DFT-r2SCAN gives Zr2Pt2InSb in I-42d a rms displacement at 298 K (Zr, c) of 0.063 Å, a rms displacement at 298 K (Zr, perpendicular to c) of 0.064 Å, a rms displacement at 298 K (Pt, c) of 0.066 Å, a rms displacement at 298 K (Pt, perpendicular to c) of 0.066 Å, a rms displacement at 298 K (In, c) of 0.069 Å and a rms displacement at 298 K (In, perpendicular to c) of 0.070 Å.
DFT-PBEsol gives Pd4InGa5 in Cm (+4.5% shear strain between [010] and [100]) a density of states within about 0.2 eV of the Fermi level of 0.286 states/eV per atom, an energy relative to the unstrained cell of 4.181 meV/atom and a shear stress of 1.866 GPa.
r2SCAN+U predicts that Na2CaVO(PO4)2 in Pnma has a rms displacement at 298 K (O, a) of 0.087 Å, a rms displacement at 298 K (O, b) of 0.093 Å and a rms displacement at 298 K (O, c) of 0.088 Å.
DFT-r2SCAN gives La8RuGe2 in C2/m an electrons per atom (filled shells, Ge 4s) of 1.4, a band centre from the Fermi level (filled shells, Ge 4s) of -7.92 eV, an electrons per atom (filled shells, Ge 4p) of 2.9 and a band centre from the Fermi level (filled shells, Ge 4p) of -1.83 eV.
DFT-r2SCAN gives a neutral manganese vacancy defect in B20 MnSi (Mn-rich) a formation energy of 1.77 eV.
r2SCAN+rVV10 predicts that MgGa2Te4 in I-4 has a vibrational free energy (50 K) of 24 meV/atom, a vibrational free energy (100 K) of 18 meV/atom, a vibrational free energy (200 K) of -8 meV/atom, a vibrational free energy (298 K) of -45 meV/atom, a vibrational free energy (600 K) of -201 meV/atom and a vibrational free energy (1000 K) of -468 meV/atom.
DFT-r2SCAN predicts that AgHg2InSe4 in I-42m (-2% biaxial strain in the (001) plane) has a lowest optical phonon at the zone centre (negative if imaginary) of 18.09 cm⁻¹.
DFT-r2SCAN gives YIrAl11 in C2/m a formation energy of -0.31 eV per atom.
DFT-r2SCAN gives BiTa7O19 in P6322 an electrons per atom (filled shells, Bi 6s) of 1.9, a band centre from the valence band top (filled shells, Bi 6s) of -7.97 eV, an electrons per atom (filled shells, Bi 6p) of 1.1, a band centre from the valence band top (filled shells, Bi 6p) of -3.58 eV, an electrons per atom (filled shells, Ta 5d) of 2.3 and a band centre from the valence band top (filled shells, Ta 5d) of -3.90 eV.
DFT-r2SCAN predicts that GdAgW2O8 in C2/m has an effective density of valence states at 300 K of 3.9e+20 per cm³, a distance to the next valence band of its spin of 0.05 eV and a distance to the valence top of the other spin of 0.00 eV.
r2SCAN with HSE06 band edges gives Al on Li's site in Cs2LiAl3F12 in R-3m (in the growth that favours it most) (remark: further charges may be stable) a formation energy with Fermi level at valence band top (charge +2) of -12.99 eV, a formation energy with Fermi level at valence band top (charge +1) of -4.28 eV and a formation energy with Fermi level at valence band top (charge 0) of 3.54 eV.
DFT-r2SCAN predicts that a single Ca ↔ Zr site swap in CaZr4(PO4)6 in R-3 (charge: 0) has an energy to exchange two nearby atoms of 3.40 eV.